With DFT-r2SCAN, we obtain for TbCuB₅O₁₀ [Ibam, orthorhombic] a shear modulus of 63.3 GPa, a Young's modulus of 165 GPa, a Poisson ratio of 0.30, a density of 4.30 g/cm³, a hydrostatic bulk modulus of 110 GPa and a universal anisotropy index of 4.3.
Calculations on C14H14Cl2N4Pb [P2/c] with r²SCAN+rVV10 yield a field gradient Vzz (Pb) of -1.56 ×10²¹ V/m², a field gradient's asymmetry (Pb) of 0.97, a field gradient Vzz (Cl) of -4.08 ×10²¹ V/m², a field gradient's asymmetry (Cl) of 0.39, a quadrupole coupling size (Cl) of 8.07 MHz and a highest NQR line (Cl) of 4.14 MHz.